Simulation summary

| crystal | space group | functional | remark | highest zone-center phonon frequency [cm-1] |
|---|---|---|---|---|
| barium palladium vanadium oxide (BaPdV2O8) | P-3, #147 | r²SCAN | without LO-TO splitting | 943 |